compound & symmetry & case & functional & remark & result & expt. \\
\hline
Ni2P2O7 & C2/m & - & r2SCAN+U & - & density ρ 4.18 g cm⁻³; formation energy with respect to competing phases 10 meV atom⁻¹ & density 4.1698 g/cm³ (β, single crystal, 853 K, X-ray density, high-temperature Weissenberg X-ray) \\
ZrCuSiAs & P4/nmm & - & DFT-r2SCAN & - & compression modulus 133 GPa & - \\
barium iridium oxide (BaIr2O6) & P-31m & single Ba ↔ Ir site swap, charge: 0 & DFT-r2SCAN & ends as another defect, in which an exchanged atom lies far from the site that it was given & formation energy of a close antisite pair 5.27 eV & - \\
Cu9SbAs2S12 & I-42m & - & DFT-r2SCAN & - & phonon free energy Fph(50 K) 35 meV atom⁻¹; phonon free energy Fph(100 K) 31 meV atom⁻¹; phonon free energy Fph(200 K) 14 meV atom⁻¹; phonon free energy Fph(298 K) -15 meV atom⁻¹; phonon free energy Fph(600 K) -143 meV atom⁻¹; phonon free energy Fph(1000 K) -373 meV atom⁻¹ & - \\
barium rhodium fluoride (BaRhF5) & P212121 & - & DFT-r2SCAN & - & Pugh's ductility index (B/G) 2.34; longitudinal wave velocity 3.95 km s⁻¹; shear-wave speed cs 2.06 km s⁻¹; mean sound speed 2.31 km s⁻¹; ΘD 284 K; minimum lattice contribution to the thermal conductivity 0.77 W m-1 K-1 & - \\
magnesium iridium silicide (Mg2Ir3Si) & R-3m & - & DFT-r2SCAN & - & modulus of rigidity 79.9 GPa; elastic modulus 211 GPa; ν 0.32; density ρ 11.7 g cm⁻³; hydrostatic bulk modulus 192 GPa; universal anisotropic index 0.59 & - \\
rubidium gold hydride (RbAuH2) & I4/mcm & - & DFT-r2SCAN & - & effective mass of electrons 0.34 m₀ & - \\
IrPd & P4/mmm & - & r2SCAN+rVV10 & - & mean density of states in a window of roughly ±0.2 eV centred on EF 1.114 states/eV per atom; average band velocity magnitude at EF 4.351 10⁵ m/s; Drude ħω_p (rms average over x, y and z) 7.910 eV; ωp (basal plane) 8.028 eV; Drude plasma frequency for light polarized along c 7.670 eV; bulk resistivity × MFP, directional mean 4.916 10⁻¹⁶ Ω m² & - \\
cerium rhodium silicide (Ce4Rh12Si) & Im-3m & - & DFT-r2SCAN & - & interband contribution to ε2 at 3 eV 18; interband contribution to ε2 at 5 eV 11 & - \\
magnesium scandium cobalt boride (MgScCo4B4) & P4/mmm & neutral Sc vacancy defect, 40-atom simulation cell & TM & - & mean density of states in a window of roughly ±0.4 eV centred on EF 0.395 states/eV per atom & - \\
Sc3Ga5O12 & Ia-3d & Sc on Ga's site, site 16a at 0 0 0, in the growth that favours it most & r2SCAN with HSE06 band edges & further charges may be stable & defect formation enthalpy with the Fermi energy at midgap 0.43 eV & - \\
hafnium chromium silicide (Hf2Cr3Si) & R-3m & - & DFT-r2SCAN & - & net magnetic moment μ 0.00 μB per atom & - \\